First-principles data

Calculations on Tl(0001) on B-ended Ta2B(001) (CuAl2 structure) with r²SCAN+rVV10 yield an interfacial work of separation of 1.65 J/m², a work of adhesion (lesser of the work of separation and twice the metal surface energy) of 0.94 J/m², an equilibrium contact angle of 0 ° and an interfacial separation of 2.21 Å.

With r²SCAN+rVV10, we obtain for orthorhombic LaRh (010)/monoclinic As2S3 (010) (remark: this method failed a lab check: work of separation) an interfacial work of separation of 2.52 J/m².

With r²SCAN+rVV10, we obtain for fcc Pd (110)/α-NdB3O6 (10-1) (remark: this method failed a lab check: work of separation) an interfacial work of separation of 0.94 J/m².

With r²SCAN+rVV10, we obtain for bcc Ta (100)/tetragonal TeO2 (101) (remark: this method failed a lab check: work of separation) an interfacial work of separation of 4.09 J/m².

Calculations on hexagonal MgB2 (0001)/orthorhombic ZnGeN2 (100) with r²SCAN+rVV10 (remark: this method failed a lab check: work of separation) yield an interfacial work of separation of 2.77 J/m².

Calculations on the Li (110)–Ga-terminated 211 MAX-structured Ti2GaC (0001) interface with r²SCAN+rVV10 yield an interfacial work of separation of 1.93 J/m², a work of adhesion (lesser of the work of separation and twice the metal surface energy) of 1.10 J/m², an equilibrium contact angle of 0 ° and an interfacial separation of 1.80 Å.

With r²SCAN+rVV10, we obtain for Pbca PdSe2(001) on I-42m Cu2ZnSiTe4(001) an interfacial work of separation of 0.60 J/m², a shortest interatomic distance across the interface of 2.42 Å and an interface dipole Δ of 0.25 eV.

With r²SCAN+rVV10, we obtain for rhombohedral InGaZnO4 (11-20)/trigonal BaMg2As2 (0001) an interfacial work of separation of 1.76 J/m², a shortest interatomic distance across the interface of 1.94 Å and an interface dipole Δ of 0.956 eV.